Calculated properties

Calculations on Na2AgSb (Cmcm) with r²SCAN+rVV10 yield a field gradient Vzz (Sb) of -8.25 ×10²¹ V/m², a field gradient's asymmetry (Sb) of 0.81, a quadrupole coupling size (Sb) of 108 MHz and a highest NQR line (Sb) of 29.6 MHz.

Calculations on Cs3(B12H12)Br (R-3m) with r²SCAN shifted to the HSE06 gap yield a refractive index at long wavelengths of 1.76, an electronic permittivity of 3.09, a refractive index at 589 nm of 1.78, a birefringence at long wavelengths of 0.004, a birefringence at 589 nm of 0.004 and a Abbe number of 42.

Calculations on CaMgSn (P4/nmm) with HSE06 yield a theoretical least direct gap of 0.28 eV and a theoretical band gap with spin-orbit coupling of 0.00 eV.

With r2SCAN, we obtain for LaAl(PO4)2 (P-3) (at 300 K) a cubic forces at classical thermal displacements percent of harmonic of 12, a four phonon percent of heat carrying phonons scattering of 17 and a tunnelling percent of conductivity of 16.

Calculations on Ca3Pd (Pnma) with r2SCAN yield a vibrational free energy (50 K) of 21 meV/atom, a vibrational free energy (100 K) of 15 meV/atom, a vibrational free energy (200 K) of -11 meV/atom, a vibrational free energy (298 K) of -49 meV/atom, a vibrational free energy (600 K) of -209 meV/atom and a vibrational free energy (1000 K) of -481 meV/atom.

Calculations on ZnMn3O10 (P1) with r²SCAN+U+rVV10 and HSE06 yield a strongest infrared line of 466 cm-1, a strongest infrared line's intensity of 2628 km/mol, a total infrared intensity of 9963 km/mol and a highest polar longitudinal frequency of 1602 cm-1.

Calculations on MgV(CO3)2 (R-3) (at 600 K) with r²SCAN+U yield a median free path (heat carriers) of 12 nm, a median speed (heat carriers) of 3.8 km/s and a median lifetime (heat carriers) of 3.0 ps.

With r2SCAN, we obtain for MgRh2 (P63/mmc) a nearest neighbours (Rh–Rh) of 2.48 Å and a nearest neighbours (Mg–Rh) of 2.96 Å.

With r²SCAN+rVV10 with HSE06 band edges, we obtain for F_Se in HgCd2Se3 (Cc) (site 4a at 0.37 0.42 0.12, in the growth that favours it most) a formation energy with Fermi level in mid gap of 0.70 eV.

With rVV10, we obtain for Hf2TiSe3S3 (P1) (at 1.5 GPa) a lowest optical phonon at the zone centre (negative if imaginary) of 54.65 cm⁻¹.

With r2SCAN, we obtain for Mg3In3Sn2 (Pmmm) a unscreened plasma energy of free electrons of 7.94 eV, a least unscreened plasma energy over polarisations of 7.03 eV, a lowest plasmon of 12.03 eV, a plasmonic quality −ε1/ε2 at 633 nm of 1.4, a sunlight absorbed by an opaque piece of 15 % and a daylight through a 10 nm film of 14 %.

Calculations on C19H18O (C2) with r²SCAN+rVV10 yield an energy above hull of 167 meV/atom, a cohesive energy of 5.09 eV/atom and a density of 1.31 g/cm³.